DFT results

compound	space group	method	result
Sr₂Pd₂Si	C2/c	r²SCAN	C_abs/V of a small sphere in water (400–700 nm) 28 μm²/μm³; C_abs/V of a small sphere in water (700–1350 nm) 5.2 μm²/μm³
Ag3Br3F	Cmcm	r2SCAN+rVV10	resistivity–mean free path product along the worst axis 549 ×10⁻¹⁶ Ω m²
Yb2O2(CN2)	P-3m1	r2SCAN and HSE06	static dielectric constant κ 11.1
C12H10N2S2Sn	P-1	r2SCAN+rVV10 shifted to the HSE06 gap	refractive index for 589 nm light polarised at an angle of 47° to the a-axis 1.92; n (λ = 589 nm, E at 51° to b) 2.04; n(589 nm) at 9° from c 2.29
Hf₂Mn₇	C2/m	r²SCAN	Hf 5d projected DOS at the Fermi level (states/eV per Hf atom) 0.83; Mn 3d projected DOS at the Fermi level (states/eV per Mn atom) 0.64
BaCu₂Si	Cmcm	r²SCAN	ε_2^inter(3 eV) 9.2; ε_2^inter(5 eV) 5.8
LaPtAl4	Cmcm	r²SCAN	R(450 nm) 55 %; R(550 nm) 56 %; R(633 nm) 60 %; R(650 nm) 60 %
Fe₇Co₈Sb	Pm-3m	r²SCAN	G-modulus 103 GPa; elastic modulus 260 GPa